{"formula": "Sc3ZrSn2N2", "sg": "P3m1", "xc": "DFT (r2SCAN)", "bulk modulus [GPa]": 123}